Computed values

| Formula | Space group | Theory | Remark | Result |
|---|---|---|---|---|
| trigonal BaSb2Sr2 | P-3m1, no. 164 | r2SCAN with spin–orbit coupling | The undoped crystal's own electrons and holes change the coefficient by 10 μV/K or more up to 10¹⁸ per cm³ at 900 K, and the second set's often at heavier doping and lower temperature too. Those values hang on the gap, and on giving electrons and holes the same relaxation time. r2SCAN usually makes a gap too narrow. HSE06 gives these bands a gap of 1.58 eV | intrinsic thermopower at 900 K -372 uV/K |
| CaLa2Te4 | I-42d | HSE06 with spin–orbit coupling | - | intrinsic thermopower at 900 K 17 uV/K |
| AgCuCdSiSe4 | I-4 | r2SCAN with spin–orbit coupling | The undoped crystal's own electrons and holes change the coefficient by 10 μV/K or more up to 10¹⁸ per cm³ at 600 K and up to 10¹⁹ at 900 K, and the second set's often at heavier doping and lower temperature too. Those values, of which some even have their sign reversed, hang on the gap, and on giving electrons and holes the same relaxation time. r2SCAN usually makes a gap too narrow. HSE06 gives these bands a gap of 1.32 eV | intrinsic thermopower at 600 K -410 uV/K; intrinsic thermopower at 900 K -272 uV/K |
| rhombohedral InS2Y | R3m, no. 160 | HSE06 with spin–orbit coupling | - | intrinsic Seebeck coefficient along the a axis at 900 K 63 uV/K; intrinsic Seebeck coefficient along the c axis at 900 K 728 uV/K |
| Ag2Zn2TeO6 | C2/m | r2SCAN with spin–orbit coupling | The undoped crystal's own electrons and holes change the coefficient by 10 μV/K or more up to 10¹⁸ per cm³ at 900 K, and the second set's often at heavier doping and lower temperature too. Those values hang on the gap, and on giving electrons and holes the same relaxation time. r2SCAN usually makes a gap too narrow. HSE06 gives these bands a gap of 2.12 eV | intrinsic thermopower at 600 K -581 uV/K; intrinsic thermopower at 900 K -408 uV/K |
| monoclinic Ag2SSnTe3Zn | Cm, no. 8 | r2SCAN with spin–orbit coupling | The undoped crystal's own electrons and holes change the coefficient by 10 μV/K or more up to 10¹⁹ per cm³ at 300 K, up to 10²⁰ at 600 K and up to 10²⁰ at 900 K, and the second set's often at heavier doping and lower temperature too. Those values, of which some even have their sign reversed, hang on the gap, and on giving electrons and holes the same relaxation time. r2SCAN usually makes a gap too narrow. HSE06 gives these bands a gap of 0.39 eV | intrinsic thermopower along the third most conductive direction at room temperature -76 uV/K; intrinsic thermopower along the third most conductive direction at 600 K -83 uV/K; intrinsic thermopower along the third most conductive direction at 900 K -70 uV/K |
| rhombohedral In2Mg3Se6 | R3, no. 146 | r2SCAN with spin–orbit coupling | - | intrinsic Seebeck coefficient along the a axis at 900 K -809 uV/K; intrinsic Seebeck coefficient along the c axis at 900 K -372 uV/K |
| AgScSnS4 | Imma | HSE06 with spin–orbit coupling | - | intrinsic thermopower at 600 K -403 uV/K; intrinsic thermopower at 900 K -275 uV/K |
| cubic H4MgNiYb | P213, no. 198 | r2SCAN with spin–orbit coupling | The undoped crystal's own electrons and holes change the coefficient by 10 μV/K or more up to 10²⁰ per cm³ at 300 K, up to 10²¹ at 600 K and up to 10²¹ at 900 K, and the second set's often at heavier doping and lower temperature too. Those values, of which some even have their sign reversed, hang on the gap, and on giving electrons and holes the same relaxation time. r2SCAN usually makes a gap too narrow. HSE06 gives these bands a gap of 1.86 eV; The holes are so heavy that they may hop rather than move in bands, which the calculation assumes | intrinsic thermopower at room temperature -678 uV/K; intrinsic thermopower at 600 K -347 uV/K; intrinsic thermopower at 900 K -235 uV/K |
| Ba2MgP2 | Ibam | HSE06 with spin–orbit coupling | - | intrinsic thermopower at 600 K -211 uV/K; intrinsic thermopower at 900 K -185 uV/K |
| tetragonal Cd2SeTe | P-4m2, no. 115 | r2SCAN with spin–orbit coupling | The undoped crystal's own electrons and holes change the coefficient by 10 μV/K or more up to 10¹⁸ per cm³ at 900 K, and the second set's often at heavier doping and lower temperature too. Those values hang on the gap, and on giving electrons and holes the same relaxation time. r2SCAN usually makes a gap too narrow. HSE06 gives these bands a gap of 1.11 eV | intrinsic thermopower at 600 K -479 uV/K; intrinsic thermopower at 900 K -318 uV/K |
| orthorhombic PtTaTe5 | Cmcm, no. 63 | r2SCAN with spin–orbit coupling | The undoped crystal's own electrons and holes change the coefficient by 10 μV/K or more up to 10²¹ per cm³ at 300 K, up to 10²¹ at 600 K and up to 10²¹ at 900 K, and the second set's often at heavier doping and lower temperature too. Those values, of which some even have their sign reversed, hang on the overlap, and on giving electrons and holes the same relaxation time. r2SCAN can close a real gap | intrinsic thermopower at room temperature 4 uV/K; intrinsic thermopower at 600 K 7 uV/K; intrinsic thermopower at 900 K 9 uV/K |
| cubic AlPd | P213, no. 198 | HSE06 with spin–orbit coupling | - | intrinsic thermopower at room temperature 13 uV/K; intrinsic thermopower at 600 K 26 uV/K; intrinsic thermopower at 900 K 33 uV/K |
| orthorhombic Bi2CaSrZn | Cmc21, no. 36 | r2SCAN with spin–orbit coupling | The undoped crystal's own electrons and holes change the coefficient by 10 μV/K or more up to 10¹⁹ per cm³ at 300 K, up to 10²⁰ at 600 K and up to 10²⁰ at 900 K, and the second set's often at heavier doping and lower temperature too. Those values, of which some even have their sign reversed, hang on the overlap, and on giving electrons and holes the same relaxation time. r2SCAN can close a real gap. HSE06 gives these bands no gap | intrinsic Seebeck coefficient along the a axis at room temperature -44 uV/K; intrinsic Seebeck coefficient along the a axis at 600 K -68 uV/K; intrinsic Seebeck coefficient along the a axis at 900 K -81 uV/K; Seebeck coefficient along b at zero doping and T = 300 K 31 uV/K; Seebeck coefficient along b at zero doping and T = 600 K 52 uV/K; Seebeck coefficient along b at zero doping and T = 900 K 68 uV/K |
| hexagonal Na3P | - | r2SCAN with spin–orbit coupling | The undoped crystal's own electrons and holes change the coefficient by 10 μV/K or more up to 10¹⁸ per cm³ at 900 K, and the second set's often at heavier doping and lower temperature too. Those values hang on the gap, and on giving electrons and holes the same relaxation time. r2SCAN usually makes a gap too narrow. HSE06 gives these bands a gap of 1.08 eV | intrinsic Seebeck coefficient along the a axis at 600 K -619 uV/K; intrinsic Seebeck coefficient along the a axis at 900 K -388 uV/K; intrinsic Seebeck coefficient along the c axis at 600 K -770 uV/K; intrinsic Seebeck coefficient along the c axis at 900 K -511 uV/K |
| orthorhombic CdHg3Te4 | Pmn21, no. 31 | r2SCAN with spin–orbit coupling | The undoped crystal's own electrons and holes change the coefficient by 10 μV/K or more up to 10¹⁹ per cm³ at 300 K, up to 10¹⁹ at 600 K and up to 10²⁰ at 900 K, and the second set's often at heavier doping and lower temperature too. Those values, of which some even have their sign reversed, hang on the gap, and on giving electrons and holes the same relaxation time. r2SCAN can close a real gap | intrinsic thermopower at room temperature -79 uV/K; intrinsic thermopower at 600 K -74 uV/K; intrinsic thermopower at 900 K -70 uV/K |